Calculated properties

r2SCAN predicts that LiMgGaAlPbBi (Pm) has a volume of the conventional unit cell (24 atoms) of 590.2 Å³.

LDA gives rocksalt KCl (No. 225) a volume of the conventional unit cell (8 atoms) of 222.3 Å³.

MEAM (force field) gives rhombohedral Ir (No. 166) a volume of the conventional unit cell (hexagonal axes) of 127.5 Å³, a number of atoms in the cell of 9 and a volume per atom of 14.16 Å³.

SevenNet-l3i5 (machine-learned potential) predicts that V2Al3 (C2/m) (remark: doubtful: it relaxed to a cell whose proportions differ from the given one's by over 8%) has a volume of the conventional unit cell of 142.9 Å³ and a number of formula units Z of 2.

PBEsol gives orthorhombic LaRh₂Pt₃ (No. 65) a volume of the conventional unit cell of 212.4 Å³ and a number of atoms in the cell of 12.

MACE-MPA-0 (machine-learned potential) gives tetragonal Pb₂SnZr₃O₉ (No. 123) a volume of the conventional unit cell of 222.3 Å³ and a number of formula units Z of 1.

LDA predicts that monoclinic MgHg₃TeSe₃ (No. 8) has a volume of the conventional unit cell of 463.9 Å³, a number of formula units Z of 2 and a volume per atom of 29.00 Å³.

r²SCAN+rVV10 gives tetragonal LaSnI (No. 129) a volume of the conventional unit cell (6 atoms) of 193.1 Å³ and a volume per atom of 32.19 Å³.

r2SCAN predicts that monoclinic Ba₂La₂O₂SeS₂ (No. 12) has a volume of the conventional unit cell (Z = 2) of 484.7 Å³ and a volume per atom of 26.93 Å³.

r²SCAN+rVV10 gives BaMg2Ge2 (I4/mmm) a volume of the conventional unit cell of 244.3 Å³ and a number of atoms in the cell of 10.

r2SCAN predicts that La6As2PSb3 (C2/m) has a volume of the conventional unit cell (Z = 2) of 770.9 Å³.

r2SCAN predicts that Ta4Al3 (P6/mmm) has a volume of the conventional unit cell (7 atoms) of 115.6 Å³.

PBEsol predicts that Pb2TiSnO6 (P4/mmm) has a volume of the conventional unit cell of 128.1 Å³ and a number of formula units Z of 1.

PET-OMat-S+D3(BJ) (machine-learned potential) predicts that monoclinic Au₄H₄SeS₃ (No. 8) has a volume of the conventional unit cell of 440.0 Å³ and a number of formula units Z of 2.

PBEsol predicts that HfTiGe2 (Pmma) has a volume of the conventional unit cell of 135.7 Å³, a number of atoms in the cell of 8 and a volume per atom of 16.96 Å³.

EAM (force field) gives Co3Ni2AgAl15 (Cm) (remark: doubtful: it relaxed to a cell whose proportions differ from the given one's by over 8%) a volume of the conventional unit cell of 643.4 Å³ and a number of atoms in the cell of 42.